Computed values

r2SCAN predicts that MgCdS2 in R3m, no. 160 has an energy above hull of 20 meV/atom, a cohesive energy of 3.40 eV/atom and a density of 3.47 g/cm³.